{"compound": "ordered HfSi0.75Ge0.25", "space_group": "Pm, No. 6", "method": "PBEsol", "unit cell volume [Å³]": 135.6, "number of atoms in the cell": 8}
{"compound": "Ga2Mg2O5", "space_group": "R3m, No. 160", "method": "PBEsol+U", "cell volume V (hexagonal axes, Z = 3) [Å³]": 295.8}
{"compound": "CuDyGe", "space_group": "P63mc, No. 186", "method": "LDA", "volume of the unit cell (6 atoms) [Å³]": 105.0}
{"compound": "TiVHf2Si4", "space_group": "Pm, No. 6", "method": "SevenNet-0 (machine-learned potential)", "unit-cell volume (Z = 1) [Å³]": 126.4}
{"compound": "SnHgBaSe4", "space_group": "Ama2, No. 40", "method": "r2SCAN+rVV10", "volume of the unit cell [Å³]": 877.5, "number of formula units Z": 4}
{"compound": "MgSrBaTeO6", "space_group": "Cm, No. 8", "method": "SevenNet-0 (machine-learned potential)", "conventional cell volume (Z = 2) [Å³]": 269.2}
{"compound": "ScBiTe3", "space_group": "R3m, No. 160", "method": "HSE06+D3", "unit cell volume (hexagonal axes) [Å³]": 447.9, "number of atoms in the cell": 15, "volume per atom [Å³]": 29.86}
{"compound": "PbTaS2", "space_group": "P63/mmc, No. 194", "method": "PBEsol", "conventional cell volume [Å³]": 170.0, "number of atoms in the cell": 8}